Simulation summary

PBE+U gives monoclinic rubidium potassium manganese oxide Rb₂KMnO₃ (C2/m) a unit-cell volume of 570.6 Å³ and a number of formula units Z of 4.

r²SCAN+rVV10 gives full-Heusler Sr₂AuBi a cell volume (16 atoms) of 495.0 Å³.

PET-OMat-S (machine-learned potential) gives Pb2CdSnSe4 (R3m) a volume of the conventional unit cell (hexagonal axes, 24 atoms) of 668.4 Å³.

r2SCAN gives orthorhombic cobalt nickel palladium silicide CoNiPd₄Si₃ (Amm2) a volume of the unit cell (Z = 2) of 239.9 Å³.